Compound	Symmetry	System	Functional	Remark	Result
RhCr₂NaO₈	C2/m	-	DFT-r2SCAN	-	magnetic moment 0.00 Bohr magnetons per atom
CdCu₂GeSe₃Te	Cm	-	DFT-HSE06	-	heat of formation -0.42 eV atom⁻¹
AlGaO₃	R32	aluminum self-interstitial	r²SCAN with HSE06 band edges	-	number of unpaired electrons (q = +3) 0.00; number of unpaired electrons (q = +2) 1; number of unpaired electrons (q = +1) 0.00
TaP (101) on AlTi₄N₃ (0001)	-	-	r²SCAN+rVV10	-	interfacial work of separation 4.47 J m-2; shortest film–substrate distance 2.29 angstrom; contact potential difference V_CPD -0.18 eV
IrCu₆O₈Br	Fm-3m	-	DFT-HSE06	-	size of the largest magnetic moment inside any copper atomic sphere 0.72 μB
V₃TiO₈	P1	T = 300 K	r²SCAN+U	-	frequency ω at which the normalized cumulative κL reaches 50% 83 1/cm; frequency ω at which the normalized cumulative κL reaches 90% 252 1/cm
Cd2Ge2SbP3	C2	(40-1) surface	r²SCAN+rVV10	-	surface energy σ 0.76 J m-2
CaZrSb2	R-3m	-	DFT-HSE06	-	calculated band-gap energy (incl. SOC) 0.00 eV
La4Sb2AsS	P2/m	-	r²SCAN+rVV10	-	centroid of the occupied S 3p PDOS (EF = 0) -4.31 eV
Cu₂O (cuprous oxide)	I4₁/amd	-	DFT-r2SCAN	-	electron Fröhlich coupling constant 0.439; electron polaron stabilization energy 14 meV; effective mass of the electron polaron 0.79 mₑ; hole–LO-phonon Fröhlich coupling αh 0.702; hole-polaron binding energy Eb 22 meV; m* (hole polaron) 2.7 mₑ
AlAsO4	P3121	-	r²SCAN, without spin-orbit coupling, averaged at 300 K, over all directions	-	direction-averaged hole mass 9.24 mₑ
Zn₃HgS₃Te	P3m1	-	PET-OMAD-S+D3(BJ) (machine-learned potential)	-	heat of formation -0.54 eV atom⁻¹
Al₃Pd₃ZrY₂	Amm2	-	isotropic Eliashberg theory in r²SCAN	-	superconducting critical temperature Tc (isotropic Migdal–Eliashberg, r2SCAN, with any spin–orbit coupling correction) 1.8 K
Pt₇RhNi₄	P-1	-	DFT-r2SCAN	-	magnitude of the Ni spin magnetic moment with spin-orbit coupling 1.02 μB; magnitude of the Rh spin magnetic moment with spin-orbit coupling 0.66 μB; net spin moment μS from a spin-orbit calculation 6.79 μB per formula unit
1T-zirconium diselenide	-	holmium at the zirconium position, in the growth limit that most favours this defect	r²SCAN+rVV10 with HSE06 band edges	-	defect formation energy with EF halfway between the VBM and CBM 0.55 eV
FeB₂ (iron diboride)	P6₃/mmc	-	DFT-r2SCAN	With all its spins parallel, the crystal lies 24 meV per spin above this order in r2SCAN, which is far more than in the model. So its spins don't follow the model, and none of these values can be relied on	⟨μ_spin(Fe)⟩ including induced moments 0.77 μB
PbTl₃Cs₃Cl₈	R-3m	-	r²SCAN+rVV10	-	basal-plane hole effective mass 5.6 mₑ; effective hole mass along the crystallographic c axis 8.2 mₑ
ZrPd2Cu	I4/mmm	-	DFT-PBEsol	-	DOS near EF (about ±0.2 eV) 0.384 states/eV per atom; mean Fermi velocity ⟨vF⟩ 5.223 10⁵ m/s; arithmetic mean of the Voigt and Reuss shear moduli 68.29 GPa; VRH Young's modulus 181.8 GPa; elastic stiffness constant C11 229.3 GPa; elastic stiffness constant C12 161.3 GPa
NbHf₂Ge₂	P4/mbm	-	DFT-r2SCAN	-	Drude plasma energy ħΩ_p 3.48 eV; Fermi-surface rms average of vF 4.82 ×10⁵ m/s; product of resistivity and mean free path 20.5 ×10⁻¹⁶ Ω m²; minimum unscreened plasma frequency 3.29 eV; largest principal value of ωp 3.58 eV; electrical resistivity times electron mean free path (ρ·λ) for transport along the best axis 19.8 ×10⁻¹⁶ Ω m²
Pt₅As	C2/m	-	DFT-r2SCAN	-	imaginary part of the interband dielectric function at 0.5 eV 114; imaginary part of the interband dielectric function at 0.75 eV 71; imaginary part of the interband dielectric function at 1 eV 59; imaginary part of the interband dielectric function at 1.25 eV 44; imaginary part of the interband dielectric function at 1.5 eV 34; imaginary part of the interband dielectric function at 2 eV 24
C12H11CuIN3S2	P-1	-	DFT-r2SCAN	-	non-SOC r2SCAN band gap 1.55 eV
glassy Zn₃₁Sn₁₂.₇O₅₆.₃	-	-	r²SCAN+rVV10	a learned potential made the glass; this method failed its lab check; its conductivities tend to be low	κAF(100 K) 0.470 W m-1 K-1; κAF(150 K) 0.611 W m-1 K-1; κAF(200 K) 0.706 W m-1 K-1; κAF(250 K) 0.771 W m-1 K-1; κAF(400 K) 0.869 W m-1 K-1; κAF(500 K) 0.897 W m-1 K-1
Pd₆Fe₃Cr	P2₁/m	-	DFT-r2SCAN	-	orbital-resolved DOS at EF for Cr 3d (eV⁻¹ per Cr atom) 0.91; orbital-resolved DOS at EF for Fe 3d (eV⁻¹ per Fe atom) 0.79; orbital-resolved DOS at EF for Pd 4d (eV⁻¹ per Pd atom) 0.32
Lu12Zr10GeSiO42	Cm	-	DFT-r2SCAN	-	shear modulus 26 GPa; Young modulus 73 GPa